DFT results

Within HSE06 with independent particles, at long wavelengths, TiNb3O6 (No. 148) (wavelength: 589) is found to have a long-wave refractive index by independent particles on HSE06's bands of 2.875 and a long-wave birefringence by independent particles on HSE06's bands of 0.126.